First-principles data

1. LaIrGa [P63/mmc]: r2SCAN meta-GGA formation energy relative to the convex hull 25 meV atom⁻¹, cohesive energy E$_c$ 5.46 eV per atom, density of states at the Fermi energy 0.65 per eV per atom, unrenormalised electronic heat capacity coefficient 4.62 mJ/(mol K²), D$_{calc}$ 9.93 g/cm3, ΔE$_f$ with SOC -0.820 eV per atom
2. Mn$_6$NiPdN$_2$ [P4/mmm, no. 123]: r2SCAN meta-GGA formation energy relative to the convex hull 27 meV atom⁻¹, cohesive energy E$_c$ 4.22 eV per atom, density of states at the Fermi energy 0.45 per eV per atom, unrenormalised electronic heat capacity coefficient 10.6 mJ/(mol K²), D$_{calc}$ 7.15 g/cm3
3. ordered HfAs$_{0.25}$P$_{0.75}$ [R$\bar{3}$m, no. 166]: r2SCAN meta-GGA formation energy relative to the convex hull 95 meV atom⁻¹, cohesive energy E$_c$ 6.11 eV per atom, density of states at the Fermi energy 0.39 per eV per atom, unrenormalised electronic heat capacity coefficient 1.84 mJ/(mol K²), D$_{calc}$ 10.01 g/cm3, ΔE$_f$ with SOC -1.295 eV per atom
4. La3CoSn [Pm-3m]: r2SCAN meta-GGA formation energy relative to the convex hull 30 meV atom⁻¹, cohesive energy E$_c$ 4.42 eV per atom, density of states at the Fermi energy 0.66 per eV per atom, unrenormalised electronic heat capacity coefficient 7.80 mJ/(mol K²), D$_{calc}$ 6.69 g/cm3, ΔE$_f$ with SOC -0.460 eV per atom
5. MoGe [P2$_1$3, no. 198]: r2SCAN meta-GGA formation energy relative to the convex hull 73 meV atom⁻¹, cohesive energy E$_c$ 4.83 eV per atom, density of states at the Fermi energy 0.67 per eV per atom, unrenormalised electronic heat capacity coefficient 3.16 mJ/(mol K²), D$_{calc}$ 9.12 g/cm3
6. TiTaSnC [P$\bar{6}$m2, no. 187]: r2SCAN meta-GGA formation energy relative to the convex hull 58 meV atom⁻¹, cohesive energy E$_c$ 6.48 eV per atom, density of states at the Fermi energy 0.55 per eV per atom, unrenormalised electronic heat capacity coefficient 5.20 mJ/(mol K²), D$_{calc}$ 9.86 g/cm3, ΔE$_f$ with SOC -0.604 eV per atom
7. BaSr$_2$Ag$_2$ [P2$_1$/m, no. 11]: r2SCAN meta-GGA formation energy relative to the convex hull 43 meV atom⁻¹, cohesive energy E$_c$ 2.47 eV per atom, density of states at the Fermi energy 0.70 per eV per atom, unrenormalised electronic heat capacity coefficient 8.25 mJ/(mol K²), D$_{calc}$ 4.54 g/cm3
8. Hf$_3$NiIr$_2$GaAl$_2$ [Amm2, no. 38]: r2SCAN meta-GGA formation energy relative to the convex hull 10 meV atom⁻¹, cohesive energy E$_c$ 6.23 eV per atom, density of states at the Fermi energy 0.27 per eV per atom, unrenormalised electronic heat capacity coefficient 5.76 mJ/(mol K²), D$_{calc}$ 12.43 g/cm3, ΔE$_f$ with SOC -0.896 eV per atom
9. GdTcRhSi2 [I-4m2]: r2SCAN meta-GGA formation energy relative to the convex hull 0.0 meV atom⁻¹, cohesive energy E$_c$ 5.95 eV per atom, density of states at the Fermi energy 0.52 per eV per atom, unrenormalised electronic heat capacity coefficient 6.15 mJ/(mol K²), D$_{calc}$ 8.11 g/cm3
10. Sc$_2$Cr$_4$Si$_3$C$_3$ [C2/c, no. 15]: r2SCAN meta-GGA formation energy relative to the convex hull 0.0 meV atom⁻¹, cohesive energy E$_c$ 5.32 eV per atom, density of states at the Fermi energy 0.25 per eV per atom, unrenormalised electronic heat capacity coefficient 7.0 mJ/(mol K²), D$_{calc}$ 4.88 g/cm3
11. MnZn5 [Cmmm]: r2SCAN meta-GGA formation energy relative to the convex hull 8 meV atom⁻¹, cohesive energy E$_c$ 1.82 eV per atom, density of states at the Fermi energy 0.30 per eV per atom, unrenormalised electronic heat capacity coefficient 4.20 mJ/(mol K²), D$_{calc}$ 7.57 g/cm3
12. La2CuAl7 [P4mm]: r2SCAN meta-GGA formation energy relative to the convex hull 0.0 meV atom⁻¹, cohesive energy E$_c$ 4.15 eV per atom, density of states at the Fermi energy 0.27 per eV per atom, unrenormalised electronic heat capacity coefficient 6.3 mJ/(mol K²), D$_{calc}$ 4.33 g/cm3
13. Y6MgFe2 [Immm]: r2SCAN meta-GGA formation energy relative to the convex hull 58 meV atom⁻¹, cohesive energy E$_c$ 3.95 eV per atom, density of states at the Fermi energy 0.98 per eV per atom, unrenormalised electronic heat capacity coefficient 20.88 mJ/(mol K²), D$_{calc}$ 4.60 g/cm3
14. SrPdSn [C2/m, no. 12]: r2SCAN meta-GGA formation energy relative to the convex hull 21 meV atom⁻¹, cohesive energy E$_c$ 3.84 eV per atom, density of states at the Fermi energy 0.48 per eV per atom, unrenormalised electronic heat capacity coefficient 3.42 mJ/(mol K²), D$_{calc}$ 6.48 g/cm3, ΔE$_f$ with SOC -0.784 eV per atom
15. Pt$_6$AgSb [Fm$\bar{3}$m, no. 225]: r2SCAN meta-GGA formation energy relative to the convex hull 32 meV atom⁻¹, cohesive energy E$_c$ 5.06 eV per atom, density of states at the Fermi energy 0.64 per eV per atom, unrenormalised electronic heat capacity coefficient 12.08 mJ/(mol K²), D$_{calc}$ 18.09 g/cm3, ΔE$_f$ with SOC -0.093 eV per atom
16. Sr$_2$Au$_5$Sn$_3$ [Ibam, no. 72]: r2SCAN meta-GGA formation energy relative to the convex hull 8 meV atom⁻¹, cohesive energy E$_c$ 3.62 eV per atom, density of states at the Fermi energy 0.37 per eV per atom, unrenormalised electronic heat capacity coefficient 8.8 mJ/(mol K²), D$_{calc}$ 10.28 g/cm3, ΔE$_f$ with SOC -0.572 eV per atom